First-principles data

| compound | symmetry | functional | birefringence at 589 nm | refractive index at 589 nm | calculated height of the onset of absorption above the band gap [eV] | measured |
|---|---|---|---|---|---|---|
| Li2Sn2Te3 | R-3m | an independent-particle absorption spectrum (r2SCAN+rVV10, shifted to HSE06's gap) | 0.565 | 5.83 | 0.27 | - |
| Zn3In2Se6 | R3 | an independent-particle absorption spectrum (r2SCAN+rVV10, shifted to HSE06's gap) | 0.061 | 2.85 | 0.08 | - |
| chalcopyrite AgGaSe2 | - | an independent-particle absorption spectrum (r2SCAN+rVV10, shifted to HSE06's gap) | 0.142 | 2.97 | 0.15 | size of the birefringence 0.033 (single crystal, negative (ne < no)), refractive index 2.57 (chalcopyrite) |
| YAgS2 | I41md | an independent-particle absorption spectrum (r2SCAN, shifted to HSE06's gap) | 0.119 | 2.72 | 1.35 | - |